Computed values

According to r²SCAN+U, Ruddlesden-Popper Sr$_{3}$Fe$_{2}$O$_{6}$ has a bulk modulus divided by modulus of rigidity of 2.02, a speed of longitudinal sound waves of 6.27 km s⁻¹, a speed of sound (transverse waves) of 3.42 km s⁻¹, an average speed of sound of 3.82 km s⁻¹, a Debye temperature T$_{D}$ of 474 K and a minimal lattice thermal conductivity (k$_{min}$) of 1.3 W m⁻¹ K⁻¹.
According to r²SCAN, NZP-type calcium titanium phosphate has a bulk modulus divided by modulus of rigidity of 1.31, a speed of longitudinal sound waves of 6.93 km s⁻¹, a speed of sound (transverse waves) of 4.26 km s⁻¹, an average speed of sound of 4.70 km s⁻¹, a Debye temperature T$_{D}$ of 598 K and a minimal lattice thermal conductivity (k$_{min}$) of 1.6 W m⁻¹ K⁻¹.
At the r²SCAN level, FeRhPd$_{2}$Pt$_{2}$ (Pmc2$_{1}$, no. 26) (remark: metallic, and in good metals electrons carry most of the heat) shows a bulk modulus divided by modulus of rigidity of 2.53, a speed of longitudinal sound waves of 4.82 km s⁻¹, a speed of sound (transverse waves) of 2.45 km s⁻¹, an average speed of sound of 2.75 km s⁻¹, a Debye temperature T$_{D}$ of 336 K and a minimal lattice thermal conductivity (k$_{min}$) of 0.91 W m⁻¹ K⁻¹.
At the r²SCAN+rVV10 level, SrLaTe2 (P-3m1) (remark: metallic, and in good metals electrons carry most of the heat) shows a bulk modulus divided by modulus of rigidity of 1.95, a speed of longitudinal sound waves of 3.73 km s⁻¹, a speed of sound (transverse waves) of 2.06 km s⁻¹, an average speed of sound of 2.30 km s⁻¹, a Debye temperature T$_{D}$ of 209 K and a minimal lattice thermal conductivity (k$_{min}$) of 0.41 W m⁻¹ K⁻¹.
At the r²SCAN+rVV10 level, C$_{4}$H$_{8}$GeO$_{8}$ (P2$_{1}$/c, no. 14) shows a bulk modulus divided by modulus of rigidity of 1.66, a speed of longitudinal sound waves of 4.35 km s⁻¹, a speed of sound (transverse waves) of 2.51 km s⁻¹, an average speed of sound of 2.79 km s⁻¹, a Debye temperature T$_{D}$ of 407 K and a minimal lattice thermal conductivity (k$_{min}$) of 1.2 W m⁻¹ K⁻¹.
At the r²SCAN+rVV10 level, ordered Cd$_{0.5}$Zn$_{0.5}$Se (R3m, no. 160) shows a bulk modulus divided by modulus of rigidity of 2.95, a speed of longitudinal sound waves of 3.95 km s⁻¹, a speed of sound (transverse waves) of 1.91 km s⁻¹, an average speed of sound of 2.14 km s⁻¹, a Debye temperature T$_{D}$ of 217 K and a minimal lattice thermal conductivity (k$_{min}$) of 0.50 W m⁻¹ K⁻¹.
According to r²SCAN+rVV10, CaLa2YSe4 (P2/m) (remark: metallic, and in good metals electrons carry most of the heat) has a bulk modulus divided by modulus of rigidity of 1.85, a speed of longitudinal sound waves of 4.67 km s⁻¹, a speed of sound (transverse waves) of 2.62 km s⁻¹, an average speed of sound of 2.91 km s⁻¹, a Debye temperature T$_{D}$ of 292 K and a minimal lattice thermal conductivity (k$_{min}$) of 0.62 W m⁻¹ K⁻¹.
According to r²SCAN+rVV10, NbVS$_{5}$ (P2$_{1}$/m, no. 11) has a bulk modulus divided by modulus of rigidity of 1.36, a speed of longitudinal sound waves of 4.56 km s⁻¹, a speed of sound (transverse waves) of 2.78 km s⁻¹, an average speed of sound of 3.07 km s⁻¹, a Debye temperature T$_{D}$ of 343 K and a minimal lattice thermal conductivity (k$_{min}$) of 0.79 W m⁻¹ K⁻¹.
According to r²SCAN+rVV10, Bi$_{2}$Sb$_{2}$S$_{3}$ (R-3m, no. 166) has a bulk modulus divided by modulus of rigidity of 1.73, a speed of longitudinal sound waves of 3.11 km s⁻¹, a speed of sound (transverse waves) of 1.78 km s⁻¹, an average speed of sound of 1.98 km s⁻¹, a Debye temperature T$_{D}$ of 194 K and a minimal lattice thermal conductivity (k$_{min}$) of 0.40 W m⁻¹ K⁻¹.
According to r²SCAN, Co$_{7}$Ni$_{2}$ (P-31m, no. 162) (remark: metallic, and in good metals electrons carry most of the heat) has a bulk modulus divided by modulus of rigidity of 2.19, a speed of longitudinal sound waves of 6.18 km s⁻¹, a speed of sound (transverse waves) of 3.29 km s⁻¹, an average speed of sound of 3.68 km s⁻¹, a Debye temperature T$_{D}$ of 497 K and a minimal lattice thermal conductivity (k$_{min}$) of 1.5 W m⁻¹ K⁻¹.
According to r²SCAN, Ti$_{2}$Co$_{3}$Zn$_{2}$ (R-3m, no. 166) (remark: metallic, and in good metals electrons carry most of the heat) has a bulk modulus divided by modulus of rigidity of 2.82, a speed of longitudinal sound waves of 5.06 km s⁻¹, a speed of sound (transverse waves) of 2.49 km s⁻¹, an average speed of sound of 2.79 km s⁻¹, a Debye temperature T$_{D}$ of 351 K and a minimal lattice thermal conductivity (k$_{min}$) of 0.99 W m⁻¹ K⁻¹.
At the r²SCAN+rVV10 level, Ba$_{2}$ScGeS$_{5}$ (Cmc2$_{1}$, no. 36) (remark: metallic, and in good metals electrons carry most of the heat) shows a bulk modulus divided by modulus of rigidity of 1.84, a speed of longitudinal sound waves of 4.48 km s⁻¹, a speed of sound (transverse waves) of 2.51 km s⁻¹, an average speed of sound of 2.80 km s⁻¹, a Debye temperature T$_{D}$ of 284 K and a minimal lattice thermal conductivity (k$_{min}$) of 0.61 W m⁻¹ K⁻¹.
According to r²SCAN, Y2IrPt3Ga4 (P-4m2) (remark: metallic, and in good metals electrons carry most of the heat) has a bulk modulus divided by modulus of rigidity of 4.67, a speed of longitudinal sound waves of 4.09 km s⁻¹, a speed of sound (transverse waves) of 1.67 km s⁻¹, an average speed of sound of 1.89 km s⁻¹, a Debye temperature T$_{D}$ of 214 K and a minimal lattice thermal conductivity (k$_{min}$) of 0.60 W m⁻¹ K⁻¹.
At the r²SCAN+rVV10 level, CH6N8O5 (P21/m) shows a bulk modulus divided by modulus of rigidity of 2.25, a speed of longitudinal sound waves of 4.34 km s⁻¹, a speed of sound (transverse waves) of 2.29 km s⁻¹, an average speed of sound of 2.56 km s⁻¹, a Debye temperature T$_{D}$ of 360 K and a minimal lattice thermal conductivity (k$_{min}$) of 1.1 W m⁻¹ K⁻¹.
According to r²SCAN, Ca$_{2}$MnPt$_{7}$P$_{3}$ (I-4m2, no. 119) (remark: metallic, and in good metals electrons carry most of the heat) has a bulk modulus divided by modulus of rigidity of 2.88, a speed of longitudinal sound waves of 4.44 km s⁻¹, a speed of sound (transverse waves) of 2.16 km s⁻¹, an average speed of sound of 2.43 km s⁻¹, a Debye temperature T$_{D}$ of 282 K and a minimal lattice thermal conductivity (k$_{min}$) of 0.74 W m⁻¹ K⁻¹.
At the r²SCAN+U level, MgGaVO4 (P4122) shows a bulk modulus divided by modulus of rigidity of 2.04, a speed of longitudinal sound waves of 8.15 km s⁻¹, a speed of sound (transverse waves) of 4.43 km s⁻¹, an average speed of sound of 4.95 km s⁻¹, a Debye temperature T$_{D}$ of 677 K and a minimal lattice thermal conductivity (k$_{min}$) of 2.0 W m⁻¹ K⁻¹.